Simulation summary

At the DFT (r2SCAN) level, F6Li2MgZn [R3, rhombohedral] shows an energy above hull of 11 meV/atom, a cohesive energy of 4.35 eV/atom and a density of 3.60 g/cm³. At the DFT (r2SCAN) level, B4PdSc [Pbam, orthorhombic] shows a permittivity at 633 nm (ε1) of 4.7 and a permittivity at 633 nm (ε2) of 13. At the r2SCAN+rVV10 level, C8H16CaO9P2 [C2/c] shows a density of 1.72 g/cm³. According to DFT (r2SCAN), AmO3Pu [Pnma, orthorhombic] has an energy above hull of 42 meV/atom, a cohesive energy of 6.09 eV/atom, a density of 11.46 g/cm³ and a formation energy with spin-orbit coupling of -3.296 eV/atom. At the DFT (r2SCAN) level, OPbZr3 [Cmcm, orthorhombic] shows an electrons per atom (filled shells, Zr 4d) of 3.0, a band centre from the Fermi level (filled shells, Zr 4d) of -2.17 eV, an electrons per atom (filled shells, Pb 6s) of 1.4, a band centre from the Fermi level (filled shells, Pb 6s) of -9.79 eV, an electrons per atom (filled shells, Pb 6p) of 3.0 and a band centre from the Fermi level (filled shells, Pb 6p) of -3.10 eV. According to DFT (r2SCAN), B2LuRh3 [P6/mmm, hexagonal] has a plasma frequency of 4.90 eV, a rms Fermi velocity of 5.82 ×10⁵ m/s, a resistivity times mean free path of 12.7 ×10⁻¹⁶ Ω m², a lowest plasma frequency of 2.85 eV, a highest plasma frequency of 7.46 eV and a resistivity times mean free path along best axis of 5.83 ×10⁻¹⁶ Ω m². According to r2SCAN+rVV10 with HSE06 band edges, Fd-3m CoAl2O4(110) on R3m BaTiO3(11-20) has a valence offset (film less substrate) of 1.14 eV and a conduction offset (film less substrate) of 2.56 eV. At the MACE-MPA-0 (machine-learned potential) level, AgBi2CuO2Se2 [P-4m2, tetragonal] shows a volume of 18.7 Å³/atom. According to PET-OMat-S (machine-learned potential), AgAlTe4Zn2 [I-42m, tetragonal] has an elastic constant C44 of 24.74 GPa, a Poisson's ratio (Hill average) of 0.309, a longitudinal speed of sound in a polycrystal of 3.547 km/s, a transverse speed of sound in a polycrystal of 1.865 km/s and an elastic Debye temperature of 198.8 K. At the r2SCAN+DMFT at 600 K with a fixed double counting, paramagnetic level, Nb3Se6Ti [P6322, hexagonal] (double counting: fixed, bands: r2scan, kelvin: 600) shows a paramagnet's gap by DMFT of 0.0 eV, a paramagnet's largest lasting local moment along one axis by DMFT of 1.00 μB and a largest instantaneous local moment along one axis by DMFT of 1.67 μB. According to r2SCAN+U+rVV10, Br8KTi2 [P-1, triclinic] has an electron density of states mass of 7.1 m_e, an effective density of conduction states at 300 K of 4.7e+20 per cm³, a distance to the next conduction band of its spin of 0.00 eV, a hole mass of 17 m_e, a hole density of states mass of 7.7 m_e and an effective density of valence states at 300 K of 5.3e+20 per cm³. According to r2SCAN+SOC, holes in Mg5Te4S [I-4m2] has a highest power factor over relaxation time (with a coefficient of at least 100 microvolt per K, 300 K) of 6.1 ×10¹⁰ W/(m K² s). According to r2SCAN+rVV10 shifted to the HSE06 gap, C2H4K2N2O5 [P21/c, monoclinic] has a refractive index at 589 nm (at 32° from a) of 1.55, a refractive index at 589 nm (along b) of 1.67 and a refractive index at 589 nm (at 12° from c) of 1.72. According to DFT (r2SCAN), CoC4N6 [Pnnm] has an energy above hull of 333 meV/atom, a cohesive energy of 5.49 eV/atom and a density of 2.02 g/cm³. According to DFT (r2SCAN), a random solid solution of Ca0.75Ba0.25F2 [Pnma, orthorhombic] has a formation energy of -4.17 eV/atom. According to r2SCAN+rVV10, C6H15NO2 [P-1] has an electron density of states mass of 2.2 m_e, an effective density of conduction states at 300 K of 7.9e+19 per cm³, a distance to the next conduction band of 0.10 eV, a hole mass of 6.6 m_e, a hole density of states mass of 8.5 m_e and an effective density of valence states at 300 K of 6.2e+20 per cm³.